{"compound": "In3Al3P5Sb", "space_group": "Cm", "method": "r2SCAN+D4", "unit cell volume [Å³]": 580.0, "number of atoms in the cell": 24, "volume per atom [Å³]": 24.17}
{"compound": "Rh3Al5", "space_group": "Cmm2", "method": "r2SCAN meta-GGA", "unit cell volume [Å³]": 226.2, "number of atoms in the cell": 16, "volume per atom [Å³]": 14.13}
{"compound": "TaPd5", "space_group": "Cmmm", "method": "SevenNet-l3i5 (machine-learned potential)", "unit cell volume [Å³]": 189.0, "number of formula units Z": 2}
{"compound": "CuScS2", "space_group": "R-3m", "method": "r2SCAN+rVV10", "unit cell volume (hexagonal axes) [Å³]": 257.4, "number of atoms in the cell": 12}
{"compound": "SrSnSi3O9", "space_group": "P-6c2", "method": "r2SCAN meta-GGA", "unit cell volume (28 atoms) [Å³]": 375.2, "volume per atom [Å³]": 13.40}
{"compound": "Ti3ReRh2", "space_group": "P4/mmm", "method": "r2SCAN meta-GGA", "unit cell volume (Z = 1) [Å³]": 89.22}
{"compound": "Cd3Pt4Cu", "space_group": "I4/mmm", "method": "DFT (PBEsol)", "unit cell volume [Å³]": 252.6, "number of atoms in the cell": 16, "volume per atom [Å³]": 15.79}
{"compound": "Cu3ZnFe4O12", "space_group": "Im-3", "method": "r2SCAN+U", "unit cell volume [Å³]": 390.0, "number of atoms in the cell": 40}
{"compound": "Lu6UO12", "space_group": "R-3", "method": "MACE-MPA-0+D3(BJ) (machine-learned potential)", "unit cell volume (hexagonal axes, Z = 3) [Å³]": 746.9}
{"compound": "K2FeIO6", "space_group": "Fm-3m", "method": "r2SCAN+U", "unit cell volume (Z = 4) [Å³]": 482.8, "volume per atom [Å³]": 12.07}
{"compound": "hcp Sn", "method": "r2SCAN meta-GGA", "unit cell volume (2 atoms) [Å³]": 53.83, "volume per atom [Å³]": 26.92}
{"compound": "MoCo3Ge4", "space_group": "R3", "method": "PET-OMat-S (machine-learned potential)", "unit cell volume (hexagonal axes, Z = 3) [Å³]": 326.1}
{"compound": "InGaZnO4", "space_group": "R3m", "method": "DFT-LDA", "unit cell volume (hexagonal axes, 21 atoms) [Å³]": 241.1}
{"compound": "HfTiWN3", "space_group": "P3m1", "method": "DFT-LDA", "unit cell volume [Å³]": 60.10, "number of atoms in the cell": 6, "volume per atom [Å³]": 10.02}
{"compound": "LaPuH2Cl4", "space_group": "P-6m2", "method": "r2SCAN+rVV10", "unit cell volume (Z = 1) [Å³]": 174.1}
{"compound": "InAl2GaP3As", "space_group": "Amm2", "method": "PBEsol+D3", "unit cell volume [Å³]": 350.4, "number of formula units Z": 2, "volume per atom [Å³]": 21.90}